Computed values

compound  space group  system  functional  remark  result
CuScP$_{2}$  P2$_{1}$/m, no. 11  -  r2SCAN meta-GGA  -  total magnetic moment per atom 0.0 Bohr magnetons per atom
Y2Co2I  R-3m  -  r2SCAN meta-GGA  the magnetic order is undecided  largest site-resolved magnetic moment 1.68 μB; μ_0M_s 0.00 T; absolute spin polarisation at the Fermi level 0.0 %; energy change from FM to the most stable non-FM ordering -2 meV per magnetic atom
Li$_{2}$B$_{3}$N$_{3}$Te  P321, no. 150  (0001) slab  band alignment in G0W0 (on r²SCAN's bands)  -  IP (G0W0, most stable surface) 5.43 eV; surface electron affinity from one-shot GW 1.18 eV
Ti6SbTe  Pm-3  -  PET-OMAD  -  thermal pressure coefficient at 300 K from a machine-learning potential 4.02 MPa/K